According to r2SCAN meta-GGA, the double perovskite Ba<sub>2</sub>YBiO<sub>6</sub> (100) surface (space group Fm-3m) (on: anion) has an E<sub>ads</sub>(H) on an anion of -1.48 eV.

According to r2SCAN meta-GGA, the (010) surface of Ca4Ni3O10 (space group P21/c) (on: anion) has an E<sub>ads</sub>(H) on an anion of -2.52 eV.